According to DFT (PBEsol), the Pd-Zn compound Pd3Zn (space group Pm-3m, #221) has a cell volume (4 atoms) of 56.83 Å³ and a volume per atom of 14.21 Å³.